Computed values

According to r2SCAN, Mo8Co (I4/mmm) (remark: doubtful: two programs disagree under PBEsol; another spin order may be lower) has a total magnetic moment per formula unit of 2.75 μB.